According to r2SCAN, Sc2Rh3Zn2 [#12] has a density of states at the Fermi energy of 0.41 per eV per atom.
According to r2SCAN+rVV10, PdSbTe [#14] has a density of states at the Fermi energy of 0.47 per eV per atom.
According to r2SCAN, MgTi3N [#63] has a density of states at the Fermi energy of 0.58 per eV per atom.
At the r2SCAN level, Ca2CuSn3 [Pmm2] shows a density of states at the Fermi energy of 0.29 per eV per atom.
According to r2SCAN, AgZnGa3 [#63] has a density of states at the Fermi energy of 0.25 per eV per atom.
According to r2SCAN, Hf4AlSi4 [C2/m] has a density of states at the Fermi energy of 0.40 per eV per atom.
According to r2SCAN, Ca2CuSi [#38] has a density of states at the Fermi energy of 0.47 per eV per atom.
At the r2SCAN level, ScZrCoNi [F-43m] shows a density of states at the Fermi energy of 0.74 per eV per atom.
According to r2SCAN+rVV10, Ba2MnS4 [#62] has a density of states at the Fermi energy of 0.25 per eV per atom.
According to r2SCAN, LaY5Ag4 [#123] has a density of states at the Fermi energy of 0.80 per eV per atom.
At the r2SCAN level, WCr4Ru [#216] shows a density of states at the Fermi energy of 0.83 per eV per atom.
At the r2SCAN level, ZrMo2Al4 [#139] shows a density of states at the Fermi energy of 0.46 per eV per atom.
At the r2SCAN level, CaRh2In5 [#71] shows a density of states at the Fermi energy of 0.40 per eV per atom.
At the r2SCAN+rVV10 level, HgV2Te4 [#12] shows a density of states at the Fermi energy of 0.40 per eV per atom.
At the r2SCAN level, Ca3AgAu4 [#123] shows a density of states at the Fermi energy of 0.38 per eV per atom.
According to r2SCAN, Fe3Pt13 [#38] has a density of states at the Fermi energy of 0.78 per eV per atom.
At the r2SCAN level, SrAg5Sn7 [#44] shows a density of states at the Fermi energy of 0.36 per eV per atom.
At the r2SCAN level, CaMg3Pt2 [#12] shows a density of states at the Fermi energy of 0.36 per eV per atom.
At the r2SCAN level, Ba2Mg12Ga7 [#147] shows a density of states at the Fermi energy of 0.45 per eV per atom.
At the r2SCAN level, Ti6C5 [#12] shows a density of states at the Fermi energy of 0.27 per eV per atom.
At the r2SCAN level, La2Pd2Si3 [#63] shows a density of states at the Fermi energy of 0.43 per eV per atom.
According to r2SCAN, TaMoCo [#46] has a density of states at the Fermi energy of 1.00 per eV per atom.
At the r2SCAN level, Ta2Pd9Ag [#123] shows a density of states at the Fermi energy of 0.21 per eV per atom.
According to r2SCAN, Sr3Ga4Ge4 [#12] has a density of states at the Fermi energy of 0.24 per eV per atom.
At the r2SCAN level, La3ZnIn2 [#164] shows a density of states at the Fermi energy of 0.89 per eV per atom.
At the r2SCAN level, ScZr3Zn4 [#123] shows a density of states at the Fermi energy of 0.57 per eV per atom.
At the r2SCAN level, La2Pt4CuP3 [P-4m2] shows a density of states at the Fermi energy of 0.43 per eV per atom.
At the r2SCAN level, MnAlCr4S8 [#216] shows a density of states at the Fermi energy of 0.35 per eV per atom.
At the r2SCAN level, Co7Ni9 [#221] shows a density of states at the Fermi energy of 1.02 per eV per atom.
According to r2SCAN, La6NiGe2 [P-62m] has a density of states at the Fermi energy of 1.12 per eV per atom.
According to r2SCAN, BaCoIrGe2 [#119] has a density of states at the Fermi energy of 0.26 per eV per atom.
At the r2SCAN level, CoRh2Zn [#225] shows a density of states at the Fermi energy of 0.80 per eV per atom.